Computed values

With r²SCAN, we obtain for Ag2MgF4 [Cmmm] (remark: elastically unstable) an elastic constant C11 of 88.0 GPa, an elastic constant C12 of 71.7 GPa, an elastic constant C13 of 34.2 GPa, an elastic constant C22 of 198 GPa, an elastic constant C23 of 68.7 GPa and an elastic constant C33 of 110 GPa.
With r²SCAN, we obtain for the lanthanum yttrium gallium germanide LaYGaGe [Amm2] an elastic constant C11 of 123 GPa, an elastic constant C12 of 41.8 GPa, an elastic constant C13 of 29.5 GPa, an elastic constant C22 of 122 GPa, an elastic constant C23 of 43.8 GPa and an elastic constant C33 of 134 GPa.
Calculations on BaPtP [P21/c] with r²SCAN+rVV10 yield an elastic constant C44 of 60.5 GPa, an elastic constant C55 of 41.9 GPa, an elastic constant C66 of 29.6 GPa, an elastic constant C15 of -14.4 GPa, an elastic constant C25 of -3.8 GPa and an elastic constant C35 of -24.2 GPa.
With r²SCAN+U, we obtain for CuNi2SbO6 [R3] an elastic constant C11 of 323 GPa, an elastic constant C12 of 142 GPa, an elastic constant C13 of 129 GPa, an elastic constant C33 of 282 GPa, an elastic constant C44 of 92.8 GPa and an elastic constant C14 of 2.3 GPa.